Computed values

- Sc2InN in P63/mmc: r²SCAN r2SCAN square-wire resistivity ρ (w = 8 nm, T = 300 K) 24.7 μΩ·cm